## Ta2O5 [C2]
DFT-r2SCAN results
cell volume (Z = 2): 157.2 Å³
volume per atom: 11.23 Å³

## trigonal Ga3SbAs2 [P3m1]
PET-OMAD-S (machine-learned potential) results
volume of the unit cell: 147.6 Å³
number of atoms in the cell: 6

## K3AlF6 [Fm-3m]
DFT-r2SCAN results
conventional cell volume (Z = 4): 624.0 Å³

## cubic K3FeF6 [Fm-3m]
DFT-PBEsol results
volume of the conventional unit cell: 678.4 Å³
number of atoms in the cell: 40

## rhombohedral RbLiY2O4 [R-3m]
DFT-r2SCAN results
unit cell volume (hexagonal axes): 349.9 Å³
number of formula units Z: 3
volume per atom: 14.58 Å³

## CrV2F6 [P21/c]
r2SCAN+U+rVV10 results
cell volume V: 222.7 Å³
number of formula units Z: 2
volume per atom: 12.37 Å³

## Mg4Zn4S7Se [P3m1]
PET-OMat-S (machine-learned potential) results
cell volume: 353.2 Å³
number of atoms in the cell: 16

## rhombohedral Ba2SrP2O8 [R-3m]
PET-OMat-S+D3(BJ) (machine-learned potential) results
unit cell volume (hexagonal axes): 559.4 Å³
number of atoms in the cell: 39

## hexagonal PdIn2GeTe5 [P63/mmc]
r2SCAN+rVV10 results
unit cell volume: 596.0 Å³
number of atoms in the cell: 18

## triclinic NiWSiO6 [P1]
r2SCAN+U results
cell volume V: 841.0 Å³
number of formula units Z: 8

## Pd3InSi4 [Pm]
DFT-r2SCAN results
volume of the conventional unit cell: 1384 Å³
number of atoms in the cell: 80

## rhombohedral BaMgZn2 [R3m]
DFT-r2SCAN results
cell volume (hexagonal axes, 12 atoms): 329.6 Å³

## monoclinic Tb2Cu7Ga3 [P2/m]
DFT-r2SCAN results
cell volume V: 182.6 Å³
number of formula units Z: 1

## hexagonal AlBNAs [P-6m2]
PBE+D3(BJ) results
cell volume V (Z = 1): 60.76 Å³

## orthorhombic Al3NP2 [Imm2]
PET-OMat-S (machine-learned potential) results
unit cell volume: 201.2 Å³
number of formula units Z: 2

## tetragonal Zn2SSe [P-4m2]
Stillinger-Weber (force field) results
unit-cell volume: 85.91 Å³
number of atoms in the cell: 4